DFT results

BaHg3Ti4O12 [Im-3]
functional: r2SCANh
high-frequency dielectric constant: 6.69
min. optical phonon freq. (Γ point): -149 cm⁻¹
highest Γ-point phonon frequency including LO–TO splitting: 727 cm⁻¹

Ni2GeF8 [C2/m]
functional: r2SCAN+U and HSE06
high-frequency dielectric constant: 2.33
ε_ion: 3.21
refractive index (RI): 1.53
linear birefringence: 0.012
reflectance R (hν < E_g): 0.044
α_e: 9.00 Å³ per formula unit